Calculated properties

r²SCAN gives Ni12SnGe3 (space group P4/mmm, tetragonal) an E_hull of 8 meV per atom, an E_coh per atom of 4.63 eV/atom, a DOS at the Fermi level of 0.44 per eV per atom, a bare linear specific-heat coefficient γ_b of 16.6 mJ/(mol K²), a crystallographic density D_x of 9.47 g/cm3 and a formation energy E_f calculated with spin–orbit coupling (SOC) of -0.209 eV/atom.

r²SCAN predicts that CaScNi2Ga (space group Imm2, orthorhombic) has an E_hull of 107 meV per atom, an E_coh per atom of 4.06 eV/atom, a DOS at the Fermi level of 0.74 per eV per atom, a bare linear specific-heat coefficient γ_b of 8.70 mJ/(mol K²) and a crystallographic density D_x of 5.21 g/cm3.

r²SCAN gives Mo4Fe2Si5 (space group Ibam, orthorhombic) an E_hull of 58 meV per atom, an E_coh per atom of 5.35 eV/atom, a DOS at the Fermi level of 0.67 per eV per atom, a bare linear specific-heat coefficient γ_b of 17.3 mJ/(mol K²) and a crystallographic density D_x of 7.28 g/cm3.

r²SCAN gives Fe6NiRh5 (space group Immm, orthorhombic) an E_hull of 41 meV per atom, an E_coh per atom of 5.17 eV/atom, a DOS at the Fermi level of 0.85 per eV per atom, a bare linear specific-heat coefficient γ_b of 24.0 mJ/(mol K²) and a crystallographic density D_x of 9.58 g/cm3.

r²SCAN gives Sc2MgPd4Ga (space group P4/mmm, tetragonal) an E_hull of 15 meV per atom, an E_coh per atom of 4.48 eV/atom, a DOS at the Fermi level of 0.51 per eV per atom, a bare linear specific-heat coefficient γ_b of 9.60 mJ/(mol K²) and a crystallographic density D_x of 7.73 g/cm3.

r²SCAN gives Y2CuSe4 (space group P21/m, monoclinic) an E_hull of 86 meV per atom, an E_coh per atom of 4.72 eV/atom, a DOS at the Fermi level of 0.07 per eV per atom, a bare linear specific-heat coefficient γ_b of 1.12 mJ/(mol K²) and a crystallographic density D_x of 5.88 g/cm3.

r2SCAN+rVV10 predicts that Y2PI2 (space group P-3m1, trigonal) has an E_hull of 0.0 meV per atom, an E_coh per atom of 4.80 eV/atom, a DOS at the Fermi level of 0.28 per eV per atom, a bare linear specific-heat coefficient γ_b of 3.30 mJ/(mol K²), a crystallographic density D_x of 5.03 g/cm3 and a formation energy E_f calculated with spin–orbit coupling (SOC) of -1.760 eV/atom.

r²SCAN gives Y5Sc3As8 (space group R-3m, rhombohedral) an E_hull of 22 meV per atom, an E_coh per atom of 5.19 eV/atom, a DOS at the Fermi level of 0.08 per eV per atom, a bare linear specific-heat coefficient γ_b of 3.0 mJ/(mol K²) and a crystallographic density D_x of 5.29 g/cm3.